{"formula": "PtCu₂", "sg": "P3̄m1", "xc": "DFT-r2SCAN", "unit cell volume (Z = 2) [Å³]": 78.19, "volume per atom [Å³]": 13.03}
{"formula": "NaAgBr2", "sg": "R-3m", "xc": "PBEsol+D3(BJ)", "unit cell volume (hexagonal axes, Z = 3) [Å³]": 278.0, "volume per atom [Å³]": 23.17}